First-principles data

Formula  Space group  Method  Result
Cs2RbPaSe4  P2/m  r2SCAN+rVV10  rms displacement of Pa along the a axis at 298 K 0.103 angstrom; rms displacement of Pa along the b axis at 298 K 0.085 angstrom; u_rms of Pa along c at 298 K 0.101 angstrom; rms displacement of Se along the a axis at 298 K 0.122 angstrom; rms displacement of Se along the b axis at 298 K 0.118 angstrom; u_rms of Se along c at 298 K 0.122 angstrom
Rb2Pd3S4  Fmmm  DFT (r2SCAN)  rms displacement of Rb along the a axis at 298 K 0.180 angstrom; rms displacement of Rb along the b axis at 298 K 0.178 angstrom; u_rms of Rb along c at 298 K 0.177 angstrom; rms displacement of Pd along the a axis at 298 K 0.126 angstrom; rms displacement of Pd along the b axis at 298 K 0.110 angstrom; u_rms of Pd along c at 298 K 0.152 angstrom
Bi2TeO6  P21/c  DFT (r2SCAN)  rms displacement of O along the a axis at 298 K 0.107 angstrom; rms displacement of O along the b axis at 298 K 0.118 angstrom; u_rms of O along c at 298 K 0.116 angstrom
CdAlIO6  P-31c  DFT (r2SCAN)  u_rms of Cd along c at 298 K 0.073 angstrom; root-mean-square displacement of cadmium perpendicular to the c axis at 298 K 0.082 angstrom; u_rms of Al along c at 298 K 0.080 angstrom; root-mean-square displacement of aluminum perpendicular to the c axis at 298 K 0.062 angstrom; u_rms of I along c at 298 K 0.064 angstrom; root-mean-square displacement of iodine perpendicular to the c axis at 298 K 0.053 angstrom
Mg2ZnBi2  Ibam  r2SCAN+rVV10  rms displacement of Bi along the a axis at 298 K 0.138 angstrom; rms displacement of Bi along the b axis at 298 K 0.119 angstrom; u_rms of Bi along c at 298 K 0.128 angstrom
BaIr2O6  R3  DFT (r2SCAN)  u_rms of Ba along c at 298 K 0.089 angstrom; root-mean-square displacement of barium perpendicular to the c axis at 298 K 0.110 angstrom; u_rms of Ir along c at 298 K 0.059 angstrom; root-mean-square displacement of iridium perpendicular to the c axis at 298 K 0.060 angstrom; u_rms of O along c at 298 K 0.083 angstrom; root-mean-square displacement of oxygen perpendicular to the c axis at 298 K 0.084 angstrom
KV5S8  Cm  DFT (r2SCAN)  rms displacement of K along the a axis at 298 K 0.176 angstrom; rms displacement of K along the b axis at 298 K 0.124 angstrom; u_rms of K along c at 298 K 0.156 angstrom; rms displacement of V along the a axis at 298 K 0.083 angstrom; rms displacement of V along the b axis at 298 K 0.079 angstrom; u_rms of V along c at 298 K 0.082 angstrom
AgCuAl2Se4  I-42m  DFT (r2SCAN)  u_rms of Ag along c at 298 K 0.160 angstrom; root-mean-square displacement of silver perpendicular to the c axis at 298 K 0.160 angstrom; u_rms of Cu along c at 298 K 0.126 angstrom; root-mean-square displacement of copper perpendicular to the c axis at 298 K 0.149 angstrom; u_rms of Al along c at 298 K 0.106 angstrom; root-mean-square displacement of aluminum perpendicular to the c axis at 298 K 0.101 angstrom
Ba3As2O  Pbam  r2SCAN+rVV10  rms displacement of O along the a axis at 298 K 0.139 angstrom; rms displacement of O along the b axis at 298 K 0.149 angstrom; u_rms of O along c at 298 K 0.092 angstrom
Ca3MgO4  Cmmm  DFT (r2SCAN)  rms displacement of Ca along the a axis at 298 K 0.068 angstrom; rms displacement of Ca along the b axis at 298 K 0.068 angstrom; u_rms of Ca along c at 298 K 0.067 angstrom; rms displacement of Mg along the a axis at 298 K 0.088 angstrom; rms displacement of Mg along the b axis at 298 K 0.088 angstrom; u_rms of Mg along c at 298 K 0.100 angstrom
CsRbZnBr4  P21/m  r2SCAN+rVV10  rms displacement of Cs along the a axis at 298 K 0.244 angstrom; rms displacement of Cs along the b axis at 298 K 0.192 angstrom; u_rms of Cs along c at 298 K 0.159 angstrom; rms displacement of Rb along the a axis at 298 K 0.168 angstrom; rms displacement of Rb along the b axis at 298 K 0.238 angstrom; u_rms of Rb along c at 298 K 0.171 angstrom
gammas-Li2FeSiO4  -  r2SCAN+U  rms displacement of Li along the a axis at 298 K 0.100 angstrom; rms displacement of Li along the b axis at 298 K 0.109 angstrom; u_rms of Li along c at 298 K 0.099 angstrom; rms displacement of Fe along the a axis at 298 K 0.085 angstrom; rms displacement of Fe along the b axis at 298 K 0.095 angstrom; u_rms of Fe along c at 298 K 0.094 angstrom
K2PtS2  Immm  DFT (r2SCAN)  rms displacement of K along the a axis at 298 K 0.130 angstrom; rms displacement of K along the b axis at 298 K 0.148 angstrom; u_rms of K along c at 298 K 0.126 angstrom; rms displacement of Pt along the a axis at 298 K 0.073 angstrom; rms displacement of Pt along the b axis at 298 K 0.098 angstrom; u_rms of Pt along c at 298 K 0.099 angstrom
AuSn  Pnma  DFT (r2SCAN)  rms displacement of Au along the a axis at 298 K 0.112 angstrom; rms displacement of Au along the b axis at 298 K 0.139 angstrom; u_rms of Au along c at 298 K 0.106 angstrom; rms displacement of Sn along the a axis at 298 K 0.130 angstrom; rms displacement of Sn along the b axis at 298 K 0.130 angstrom; u_rms of Sn along c at 298 K 0.103 angstrom
KAl2Br7  P21/c  r2SCAN+rVV10  rms displacement of Br along the a axis at 298 K 0.215 angstrom; rms displacement of Br along the b axis at 298 K 0.210 angstrom; u_rms of Br along c at 298 K 0.219 angstrom
rutile MoO2  -  r2SCAN+U  u_rms of Mo along c at 298 K 0.048 angstrom; root-mean-square displacement of molybdenum perpendicular to the c axis at 298 K 0.052 angstrom; u_rms of O along c at 298 K 0.064 angstrom; root-mean-square displacement of oxygen perpendicular to the c axis at 298 K 0.071 angstrom
BaRuCl6  C2/c  r2SCAN+rVV10  rms displacement of Ba along the a axis at 298 K 0.138 angstrom; rms displacement of Ba along the b axis at 298 K 0.138 angstrom; u_rms of Ba along c at 298 K 0.126 angstrom; rms displacement of Ru along the a axis at 298 K 0.127 angstrom; rms displacement of Ru along the b axis at 298 K 0.130 angstrom; u_rms of Ru along c at 298 K 0.121 angstrom
NiAu2GaO6  C2/c  r2SCAN+U  rms displacement of Ni along the a axis at 298 K 0.056 angstrom; rms displacement of Ni along the b axis at 298 K 0.057 angstrom; u_rms of Ni along c at 298 K 0.071 angstrom; rms displacement of Au along the a axis at 298 K 0.054 angstrom; rms displacement of Au along the b axis at 298 K 0.055 angstrom; u_rms of Au along c at 298 K 0.066 angstrom